Q: What does r2SCAN+U+rVV10 give for Co2(TeO3)Cl2 (space group P21/m, no. 11)?
A: The volume of the conventional unit cell is 263.4 Å³ and the number of atoms in the cell is 16.

Q: What does r²SCAN give for ThNiP (thorium nickel phosphide) (space group P63/mmc, no. 194)?
A: The cell volume (Z = 2) is 110.2 Å³.

Task: estimate the r2SCAN+rVV10 result for Be3HgO4 (beryllium mercury oxide) (space group I-42m, no. 121).
Answer: conventional cell volume (Z = 2) 142.6 Å³

Task: estimate the HSE result for lanarkite (Pb2O(SO4)).
Answer: volume of the unit cell (32 atoms) 516.5 Å³ and volume per atom 16.14 Å³

Q: What does GGA-PBE give for WGeSiO6 (space group P2, no. 3)?
A: The unit cell volume is 170.4 Å³ and the number of atoms in the cell is 9.

Task: estimate the HSEsol result for Mg4B6O13 (space group I-43m, no. 217).
Answer: conventional cell volume (Z = 2) 410.8 Å³

Task: estimate the PET-OMat-S (machine-learned potential) result for the V-Co-Ga compound VCo4Ga3 (space group I4/mmm, no. 139).
Answer: unit cell volume 191.8 Å³ and number of formula units Z 2

Task: estimate the HSE result for Tl2HgSnTe4 (thallium mercury tin telluride) (space group I-42m, no. 121).
Answer: cell volume V (Z = 2) 541.4 Å³

Q: What does MACE-MPA-0 (machine-learned potential) give for Mg4IrPdGe2 (space group P-6m2)?
A: The cell volume (8 atoms) is 142.5 Å³.

Task: estimate the SOGGA11 result for the Ni-Co-Ga compound NiCo4Ga3 (space group P4/mmm, no. 123).
Answer: cell volume V (8 atoms) 98.77 Å³

Q: What does GGA-PBEsol give for 211 MAX phase Ti2AlC?
A: The volume of the unit cell (8 atoms) is 109.0 Å³.

Q: What does GGA-PBEsol give for CsAgPtF6 (cesium silver platinum fluoride) (space group P312, no. 149)?
A: The unit cell volume is 188.2 Å³ and the number of formula units Z is 1.

Task: estimate the PBE+D3(BJ) result for Sn2Mo2S7Se (space group Pm).
Answer: unit cell volume 242.3 Å³ and number of formula units Z 1

Q: What does r²SCAN give for the Rh-Ti-Sn compound Rh2TiSn (space group I4/mmm, no. 139)?
A: The conventional cell volume (Z = 2) is 124.1 Å³.

Q: What does BEEF-vdW give for Sr4SeS2Te (space group Pmmm, no. 47)?
A: The volume of the unit cell is 255.7 Å³ and the number of atoms in the cell is 8.

Q: What does N12 give for PtCo3Ge2 (platinum cobalt germanide) (space group P-6m2, no. 187)?
A: The cell volume (Z = 1) is 73.98 Å³.

Task: estimate the r²SCAN result for Pb3Bi24ThTe20Se5S3 (space group Cm).
Answer: unit cell volume (Z = 2) 3838 Å³ and volume per atom 34.27 Å³

Task: estimate the r²SCAN result for D019 Mn3Ga.
Answer: cell volume V 116.2 Å³ and number of atoms in the cell 8

Q: What does LDA give for SnPbSeTe (space group P4/nmm, no. 129)?
A: The cell volume V is 230.1 Å³ and the number of atoms in the cell is 8.

Task: estimate the r²SCAN result for sulvanite Cu3NbS4 (space group P-43m, no. 215).
Answer: unit-cell volume (Z = 1) 164.6 Å³

Task: estimate the GGA-PBEsol result for LiTiRuSb (lithium titanium ruthenium antimonide) (space group F-43m, no. 216).
Answer: unit cell volume 239.0 Å³ and number of formula units Z 4

Task: estimate the BLYP result for AgHfPO5 (space group C2/c, no. 15).
Answer: unit-cell volume (32 atoms) 445.4 Å³ and volume per atom 13.92 Å³

Q: What does r²SCAN give for SrGa2ThO6 (space group R3)?
A: The unit-cell volume (hexagonal axes) is 350.4 Å³, the number of atoms in the cell is 30 and the volume per atom is 11.68 Å³.

Q: What does r²SCAN give for Pt5Rh (space group P4/mmm)?
A: The cell volume V (6 atoms) is 90.17 Å³.

Task: estimate the r²SCAN result for Mn5O6 (space group C2).
Answer: conventional cell volume 260.0 Å³ and number of atoms in the cell 22

Task: estimate the r²SCAN result for Cu3MgCo4O12 (copper magnesium cobalt oxide) (space group Im-3, no. 204).
Answer: conventional cell volume 346.0 Å³, number of atoms in the cell 40 and volume per atom 8.650 Å³

Task: estimate the GGA-PBEsol result for the La-Ir compound LaIr3 (space group R-3m, no. 166).
Answer: unit cell volume (hexagonal axes) 652.7 Å³ and number of formula units Z 9

Q: What does GGA-PBEsol give for the La-Y-Sn compound LaY2Sn (space group P4/mmm, no. 123)?
A: The unit-cell volume is 116.1 Å³, the number of formula units Z is 1 and the volume per atom is 29.02 Å³.

Task: estimate the r2SCAN+SOC result for TaH2 (space group Fm-3m).
Answer: unit-cell volume 91.70 Å³ and number of formula units Z 4

Task: estimate the r2SCAN+rVV10 result for Ba3Rh2F12 (barium rhodium fluoride) (space group Pn-3m, no. 224).
Answer: volume of the unit cell 540.9 Å³ and number of formula units Z 2

Task: estimate the GGA-PBE result for VTiSi2 (vanadium titanium silicide) (space group Cmmm, no. 65).
Answer: unit-cell volume (8 atoms) 110.5 Å³

Q: What does GGA-PBEsol give for Pt5Al3 (space group Pbam)?
A: The cell volume (16 atoms) is 230.2 Å³.